First-principles data

BaSr2Al2Sn2 in Immm
functional: r2SCAN
V/N: 33 A^3/atom

CaHfPt2 in Fm-3m
functional: r2SCAN with the coupling to phonons
r2SCAN Sommerfeld coefficient: 7.93 mJ/(mol K²)

La3BiO4Se3 in Amm2
functional: r2SCAN
powder SHG coefficient: 35.2 pm/V
largest nonlinear optical coefficient d with fundamental and second harmonic polarised in the same direction: 59.3 pm/V
Miller's delta: 0.113 pm/V

InAuCuBi in P3m1
functional: HSE06
DOS near EF (about ±0.2 eV): 0.286 states/eV per atom
⟨vF⟩: 11.89 10⁵ m/s

Hf2AuZn6 in P-3m1
functional: r2SCAN
computed band gap with SOC: 0.00 eV

Pd6AgAu5 in P2/m
functional: r2SCAN
maximum ρλ over the transport axes: 13.6 ×10⁻¹⁶ Ω m²

Ta2Ni9Ge in P4/mmm
functional: r2SCAN
unscreened free-carrier plasma energy ħω_p: 2.13 eV
unscreened plasma energy (minimum over polarisation directions): 1.22 eV
energy of the lowest-lying plasmon: 17.67 eV
opaque-surface solar absorptance α_sol: 39 %
visible light transmittance of a 10 nm film: 14 %
spectral width of the hyperbolic regime: 0.00 eV

alpha-aluminum arsenate, Al on the As site
functional: r2SCAN with HSE06 band edges
remark: further charges may be stable
double acceptor level (2−/1−) above Ev: 4.47 eV
double acceptor level (2−/1−) below Ec: 1.81 eV